{"formula": "BiSbI6", "sg": "#149", "case": "two-dimensional crystal, thickness 1 layer", "xc": "MACE-MPA-0+D3(BJ) (machine-learned potential)", "cleavage energy [J/m²]": 0.19}
{"formula": "BiSbTe3", "sg": "#10", "case": "two-dimensional crystal, thickness 1 layer", "xc": "PBE+D3(BJ)", "cleavage energy [J/m²]": 0.47}
{"formula": "ordered In0.5Ga0.5S", "sg": "#186", "case": "two-dimensional crystal, thickness 1 layer", "xc": "rVV10", "cleavage energy [J/m²]": 0.31}
{"formula": "SnGeSSe", "sg": "#6", "case": "two-dimensional crystal, thickness 1 layer", "xc": "DFT-LDA", "cleavage energy [J/m²]": 0.59}
{"formula": "Bi2Sb4Te9", "sg": "#8", "case": "two-dimensional crystal, 2 ML", "xc": "r2SCAN+D3(BJ)", "cleavage energy [J/m²]": 0.31}
{"formula": "ordered W0.5Mo0.5Se2", "sg": "#59", "case": "two-dimensional crystal, 2 ML", "xc": "r2SCAN+D3(BJ)", "cleavage energy [J/m²]": 0.47}
{"formula": "α-germanium monosulfide", "case": "two-dimensional crystal, 2 ML", "xc": "DFT-LDA", "cleavage energy [J/m²]": 0.54}
{"formula": "ScGe2SbS5", "sg": "P3m1", "case": "sheet, 1 layer", "xc": "rev-vdW-DF2", "cleavage energy [J/m²]": 0.37}
{"formula": "Mg2SnBr6", "sg": "#12", "case": "two-dimensional crystal, 2 ML", "xc": "PET-OMat-S+D3(BJ) (machine-learned potential)", "cleavage energy [J/m²]": 0.20}
{"formula": "VSn3S8", "sg": "#164", "case": "two-dimensional crystal, 2 ML", "xc": "PBE+D3(BJ)", "remark": "doubtful: the cells may differ in a second way, such as a distortion that only some of them made, so their differences needn't come from the stated change", "cleavage energy [J/m²]": 0.31}
{"formula": "Ga2SeS", "sg": "P63mc", "case": "sheet, 3 layers", "xc": "PBE+D3(BJ)", "cleavage energy [J/m²]": 0.31}
{"formula": "NiTiCl6", "sg": "R3", "case": "sheet, 1 layer", "xc": "DFT-LDA", "cleavage energy [J/m²]": 0.26}